First-principles data

Crystal  Space group  Method  Electron DOS mass [m0]  Valence-band DOS effective mass [m0]  Closest approach in energy of the next band to the lowest conduction band in the vicinity of the CBM [eV]  Smallest principal value of the conduction-band effective mass tensor [m0]  Effective electron mass mn* in the direction of largest mass [m0]  Energy of the lowest opposite-spin conduction state above the conduction band minimum [eV]
In4SnS4  Pa-3  r2SCAN meta-GGA  0.19  3.14  0.79  0.19  0.19  0.00
YMo2SbO9  C2/c  r2SCAN+rVV10  3.32  9.96  0.03  1.89  3.71  0.00